Computed values

compound	space group	method	result
TaVS5	Pm, #6	DFT (PBE)	cell volume (Z = 1) 155.5 Å³
ScAl2	P63/mmc	r2SCAN meta-GGA	cell volume (12 atoms) 215.3 Å³
FeNiTi2O6	R3	PBE+U	cell volume (hexagonal axes) 318.9 Å³; number of atoms in the cell 30; volume per atom 10.63 Å³
LiPd2Be15	P3m1, #156	r2SCAN meta-GGA	cell volume (Z = 1) 160.7 Å³; volume per atom 8.930 Å³
zirconium disulphide	P-3m1, #164	PBE+D3(BJ)	cell volume (Z = 1) 65.36 Å³; volume per atom 21.79 Å³
CrNbSe4	Cmmm, #65	MACE-MPA-0 (machine-learned potential)	cell volume 269.4 Å³; number of atoms in the cell 12
Ca2RuZn3	R-3m, #166	HSE06 hybrid DFT	cell volume (hexagonal axes, Z = 3) 343.7 Å³; volume per atom 19.10 Å³
InP	P63/mmc	GFN1-xTB (tight binding)	cell volume 82.31 Å³; number of formula units Z 2; volume per atom 20.58 Å³
TlCuPSe3	P21/c, #14	r2SCAN meta-GGA	cell volume 615.6 Å³; number of formula units Z 4
Cu16CdBe7SnSi7Te32	P-42m, #111	HSEsol	cell volume (Z = 1) 1602 Å³
trifluorosulfonium tetrafluoroborate	R3m, #160	r2SCAN+D4	cell volume (hexagonal axes, Z = 3) 385.0 Å³
Cu2Si	P-62m, #189	DFT (PBEsol)	cell volume (9 atoms) 107.4 Å³; volume per atom 11.93 Å³
ThZr2Co9	R-3m	r2SCAN meta-GGA	cell volume (hexagonal axes) 503.6 Å³; number of atoms in the cell 36
Sc4ZrO	C2/c	r2SCAN meta-GGA	cell volume 477.4 Å³; number of formula units Z 4
KSrTiBiO6	F-43m, #216	MACE-MPA-0 (machine-learned potential)	cell volume (40 atoms) 547.6 Å³; volume per atom 13.69 Å³
In2Ga3AsSb4	R3m, #160	DFT (PBEsol)	cell volume (hexagonal axes) 889.8 Å³; number of formula units Z 3
ZrSi3C2Ge2	R3m, #160	DFT-LDA	cell volume (hexagonal axes) 354.1 Å³; number of formula units Z 3
CaSc3O5	Cmcm, #63	r2SCAN meta-GGA	cell volume (36 atoms) 423.4 Å³
La2CI2	R-3m, #166	r2SCAN+D4	cell volume (hexagonal axes) 479.4 Å³; number of atoms in the cell 15
Co3Cu2AgIn2	R3m, #160	HSE06 hybrid DFT	cell volume (hexagonal axes) 373.2 Å³; number of atoms in the cell 24
Ba3RuO6	P21/c, #14	r2SCAN meta-GGA	cell volume (20 atoms) 333.8 Å³
La4InGa2	R-3m, #166	r2SCAN+SOC	cell volume (hexagonal axes) 640.6 Å³; number of atoms in the cell 21
C15 ZrV2	Fd-3m	DFT (PBE)	cell volume 398.2 Å³; number of atoms in the cell 24
CaPbZr2S6	Pmm2, #25	DFT (PBEsol)	cell volume 249.6 Å³; number of atoms in the cell 10